DFT results

cubic ScNi4Sn (space group No. 216) / r²SCAN / cell volume V: 319.7 Å³ / number of formula units Z: 4 / volume per atom: 13.32 Å³